Q: What does HSE06 give for the hydrogen-zinc pair (H_i–Zn_Ga) in gallium arsenide (GaAs)?
A: The net spin moment (charge 0) is 0 μB.